{"compound": "BaCaAuAg", "space_group": "#216", "method": "DFT (PBEsol)", "volume of the unit cell (Z = 4) [Å³]": 438.1}
{"compound": "PbSb4Te7", "space_group": "#164", "method": "optB86b-vdW", "unit-cell volume (Z = 1) [Å³]": 394.0, "volume per atom [Å³]": 32.83}
{"compound": "Hf2CrAg", "space_group": "#123", "method": "r2SCAN meta-GGA", "unit cell volume [Å³]": 71.61, "number of formula units Z": 1}
{"compound": "PdNi5", "space_group": "#187", "method": "EAM (force field)", "unit cell volume (6 atoms) [Å³]": 70.57}
{"compound": "Sc11Mg9Ni4", "space_group": "Cmmm", "method": "r2SCAN meta-GGA", "volume of the unit cell [Å³]": 991.7, "number of atoms in the cell": 48}
{"compound": "Ba3Cu4Sb4", "space_group": "C2/m", "method": "r2SCAN meta-GGA", "unit cell volume (Z = 2) [Å³]": 589.6}
{"compound": "Sc6MnAl2", "space_group": "#189", "method": "r2SCAN meta-GGA", "unit-cell volume [Å³]": 195.1, "number of formula units Z": 1}
{"compound": "Ac2Cu2O2SeS", "space_group": "#74", "method": "HSE06 hybrid DFT", "volume of the conventional unit cell [Å³]": 603.4, "number of atoms in the cell": 32}
{"compound": "Ca2CdCuO4", "space_group": "#65", "method": "r2SCAN meta-GGA", "conventional cell volume [Å³]": 207.9, "number of atoms in the cell": 16}
{"compound": "ordered Sc0.6Al0.4N", "space_group": "#119", "method": "DFT (PBEsol)", "unit-cell volume (20 atoms) [Å³]": 253.0, "volume per atom [Å³]": 12.65}
{"compound": "SnSc2Se2Te2", "space_group": "Imm2", "method": "r2SCAN meta-GGA", "cell volume V (Z = 2) [Å³]": 397.2}
{"compound": "Zr2Ni2Cu2InAl", "space_group": "P-4m2", "method": "r2SCAN meta-GGA", "unit cell volume [Å³]": 121.0, "number of atoms in the cell": 8}
{"compound": "cubic Laves phase LaAl2", "method": "r2SCAN meta-GGA", "volume of the unit cell (Z = 8) [Å³]": 536.4}
{"compound": "SnHf2SiO8", "space_group": "#44", "method": "DFT (PBEsol)", "cell volume [Å³]": 268.0, "number of atoms in the cell": 24}
{"compound": "CdFeCoF6", "space_group": "C2/c", "method": "PBE+U", "unit cell volume [Å³]": 489.2, "number of atoms in the cell": 36}
{"compound": "U2Co3Ge", "space_group": "#194", "method": "r2SCAN meta-GGA", "cell volume V (Z = 2) [Å³]": 174.6}
{"compound": "1T-SnSe2", "space_group": "P-3m1", "method": "PET-OMAD-S+D3(BJ) (machine-learned potential)", "unit cell volume [Å³]": 70.02, "number of atoms in the cell": 3}
{"compound": "ZrSiS", "space_group": "#129", "method": "PET-OMat-S+D3(BJ) (machine-learned potential)", "volume of the conventional unit cell (Z = 2) [Å³]": 99.27}
{"compound": "Mg2Hf5Sn3B6", "space_group": "#160", "method": "r2SCAN meta-GGA", "unit cell volume (hexagonal axes) [Å³]": 750.2, "number of atoms in the cell": 48, "volume per atom [Å³]": 15.63}
{"compound": "Sc2TiN3", "space_group": "#71", "method": "r²SCAN+SOC", "unit-cell volume [Å³]": 127.5, "number of atoms in the cell": 12}
{"compound": "Cu3Ge", "space_group": "#194", "method": "r²SCAN+rVV10", "cell volume V (8 atoms) [Å³]": 97.80, "volume per atom [Å³]": 12.23}
{"compound": "Cs2Pb2O3", "space_group": "#199", "method": "r²SCAN+rVV10", "unit-cell volume (28 atoms) [Å³]": 730.0}
{"compound": "Pd5Pt4", "space_group": "#12", "method": "EAM (force field)", "unit cell volume [Å³]": 264.5, "number of formula units Z": 2}
{"compound": "beta-MgCl2", "space_group": "#164", "method": "r²SCAN+rVV10", "unit cell volume [Å³]": 65.48, "number of formula units Z": 1, "volume per atom [Å³]": 21.83}
{"compound": "AlGaPN", "space_group": "#119", "method": "DFT (PBEsol)", "volume of the conventional unit cell (16 atoms) [Å³]": 206.2}
{"compound": "LiReN2", "space_group": "#194", "method": "r2SCAN meta-GGA", "cell volume V (8 atoms) [Å³]": 73.20}
{"compound": "BiSeI", "space_group": "P21/m", "method": "rVV10", "volume of the conventional unit cell (6 atoms) [Å³]": 217.4}
{"compound": "ScAlN2", "space_group": "#123", "method": "PET-OMat-S (machine-learned potential)", "unit cell volume [Å³]": 40.83, "number of formula units Z": 1}
{"compound": "Li2InPb", "space_group": "Fm-3m", "method": "r2SCAN meta-GGA", "cell volume (Z = 4) [Å³]": 330.4}
{"compound": "InGaSe", "space_group": "#166", "method": "r²SCAN+rVV10", "conventional cell volume (hexagonal axes) [Å³]": 467.1, "number of formula units Z": 6}
{"compound": "ScZrPt6", "space_group": "P63/mmc", "method": "r2SCAN meta-GGA", "cell volume V [Å³]": 256.8, "number of atoms in the cell": 16, "volume per atom [Å³]": 16.05}
{"compound": "ordered Ba0.25Sr0.75O", "space_group": "#65", "method": "rigid-ion Morse (force field)", "unit cell volume (16 atoms) [Å³]": 287.1, "volume per atom [Å³]": 17.94}